With r²SCAN+rVV10, we obtain for GeSi$_{4}$H$_{2}$Br (space group C2/m, No. 12) a magnetic moment of 0.00 μB per formula unit.

With r²SCAN, we obtain for SrCaRu$_{2}$O$_{6}$ (space group Pmc2$_{1}$, No. 26) a total spin moment of 4.0 μB per formula unit.

With GGA-PBEsol, we obtain for Ag$_{2}$CoSn (space group Pm, No. 6) (remark: another spin order may be lower) a magnetic moment of 1.37 μB per formula unit.

With r²SCAN, we obtain for La4Ni13Br (space group R-3m) (remark: the magnetic order is undecided) a total magnetic moment of 2.55 μB/formula unit.

With r²SCAN+rVV10, we obtain for ullmannite-type BiIrTe a magnetic moment of 0.00 μB per formula unit.

With r²SCAN+rVV10, we obtain for CrGeTe$_{3}$ (space group R-3, No. 148) a total spin moment of 3.0 μB per formula unit.

With vdW-DF-cx, we obtain for CsNdMgTe$_{3}$ (space group Cmcm, No. 63) (remark: 4f moments left out) a total spin moment per formula unit of 0.00 μB.

With vdW-DF-cx, we obtain for LiAg$_{3}$Ti$_{2}$O$_{6}$ (space group C2/m, No. 12) a total magnetic moment per formula unit of 0.00 μB.

With r²SCAN, we obtain for Ba$_{3}$ClF$_{5}$ (space group P4/mmm, No. 123) a total magnetic moment per formula unit of 0.00 μB.

With r²SCAN+U, we obtain for Li$_{2}$CuW$_{2}$O$_{8}$ (space group P-1, No. 2) a magnetic moment of 0.00 μB/formula unit.

Calculations on YFeW$_{2}$O$_{8}$ (space group P-1, No. 2) with r²SCAN+U (remark: the magnetic order is undecided) yield a total magnetic moment per formula unit of 3.0 μB.

Calculations on Mn3Ni2 (space group P4/mmm) with HSEsol yield a net magnetic moment of 14.05 μB/formula unit.